Calculated properties

Be2Ge2PAs3 (C2) | HSE06 hybrid DFT | cell volume 305.6 Å³ | number of formula units Z 2
TiV2TaC4 (R3m) | r²SCAN+SOC | unit cell volume (hexagonal axes, Z = 3) 234.8 Å³
TiZrO4 (Pmc21) | r2SCAN meta-GGA | volume of the unit cell 223.3 Å³ | number of atoms in the cell 12 | volume per atom 18.61 Å³
BaSrBiI (R3m) | r²SCAN+SOC | cell volume (hexagonal axes) 531.0 Å³ | number of atoms in the cell 12 | volume per atom 44.25 Å³
Ta5Cu (P-1) | r²SCAN+SOC | unit cell volume 102.5 Å³ | number of formula units Z 1 | volume per atom 17.08 Å³
Mg2Zn3S4Se (Imm2) | PET-OMat-S (machine-learned potential) | volume of the unit cell 440.5 Å³ | number of formula units Z 2 | volume per atom 22.02 Å³
CoNi2Fe2 (R3m) | PET-OMat-S (machine-learned potential) | unit cell volume (hexagonal axes) 167.1 Å³ | number of atoms in the cell 15 | volume per atom 11.14 Å³
Ni2Pt (Amm2) | r2SCAN meta-GGA | unit cell volume (Z = 24) 886.3 Å³ | volume per atom 12.31 Å³
BiAsS3 (P21/c) | r²SCAN+rVV10 | unit-cell volume 485.6 Å³ | number of formula units Z 4
Mo2SnS3Se3 (P3m1) | rev-vdW-DF2 | volume of the unit cell (Z = 1) 185.9 Å³
fcc elemental tin | DFT-LDA | unit-cell volume 103.8 Å³ | number of atoms in the cell 4 | volume per atom 25.95 Å³
Sr3Al2In4 (C2/m) | HISS | unit cell volume 522.8 Å³ | number of atoms in the cell 18